Calculated properties

[r²SCAN] rhombohedral In3O7P in R3m: mean Bader atomic volume of indium = 13.2 Å^3, mean Bader atomic volume of phosphorus = 2.8 Å^3, mean Bader atomic volume of oxygen = 15.8 Å^3
[r²SCAN] rhombohedral SnZn2Rh4Mg in R-3m: Sn-site field-gradient asymmetry parameter = 0.00
[r²SCAN+rVV10] SrLa2SnO in P4/mmm: mean Bader charge on strontium atoms = 1.22 e, mean Bader charge on lanthanum atoms = 1.18 e, mean Bader charge on tin atoms = -2.08 e, mean Bader charge on oxygen atoms = -1.49 e
[r²SCAN] monoclinic Mg3BaSi2 in C2/m: Ba 5p orbital occupancy per atom = 6.0, DOS-weighted average of E − EF over occupied Ba 5p states = -13.45 eV, Si 3p orbital occupancy per atom = 4.3, DOS-weighted average of E − EF over occupied Si 3p states = -1.84 eV
[r²SCAN+rVV10] tetragonal Sn5AsTe4 in I4: mean Bader atomic volume of tin = 25.1 Å^3, mean Bader atomic volume of arsenic = 28.9 Å^3, mean Bader atomic volume of tellurium = 36.3 Å^3
[r²SCAN] orthorhombic Ga4Mg4Sm3 in Immm: formation energy per atom = -0.52 eV/atom
[r²SCAN+rVV10] tetragonal AgInS2(110)/cubic GaAs(110) interface (remark: not checked against measurements): valence band offset (film relative to the substrate) = -0.66 eV, conduction band offset (film relative to the substrate) = -0.79 eV
[HSE06+SOC] zinc-blende CdO: 600 K thermoelectric power (TEP) without doping = -629 μV/K, 900 K thermoelectric power (TEP) without doping = -397 μV/K
[LDA] 2H-Si, +1.5% (0001) biaxial strain, out-of-plane dimension fixed: lowest optical phonon frequency at Γ (imaginary shown as negative) = 98.30 cm⁻¹
[r²SCAN] tetragonal Ni2TbGe2 in I4/mmm: dω_max/dP = 3.4 cm-1/GPa, −∂ln ν/∂ln V for the topmost phonon mode = 1.72, minimum of −∂ln ωi/∂ln V over modes with ωi ≥ 50 cm-1 = 1.58, elastic bulk modulus = 130 GPa
[r²SCAN] tetragonal AlZn2Sc2 in P4/mbm: mean Bader atomic volume of scandium = 12.3 Å^3, mean Bader atomic volume of zinc = 23.5 Å^3, mean Bader atomic volume of aluminum = 20.2 Å^3
[r²SCAN] AcAg5S4 in P-1: V/N = 24.2 Å³/atom
[r²SCAN] cubic HfK2F6 in Fm-3m: bulk modulus B = 18 GPa
[r²SCAN+D3(BJ)] hexagonal Mo2HfWS8 in P-6m2: ρ_calc = 5.950 g/cm3, average nearest-neighbour interatomic distance = 2.438 angstrom, unit cell dimension a = 3.255 angstrom, c lattice constant = 24.66 angstrom, average nearest-neighbor distance at the 6-coordinate Hf site = 2.484 angstrom
[HSE06, intrinsic part, bands filled at 300 K] orthorhombic Sn2Ir2Mg in Pmmn: spin Hall conductivity σSH from the HSE06 hybrid functional = 525 ħ/e S/cm, HSE06 intrinsic SHC for a spin current polarized along its flow direction = 122 ħ/e S/cm
[HSE06] tetragonal Cu4Sc3Y in P4/mmm, Va_Sc (q = 0) defect (site 3 of 3), supercell of 32 atoms: mean density of states in a window of roughly ±0.4 eV centred on EF = 0.626 states/eV per atom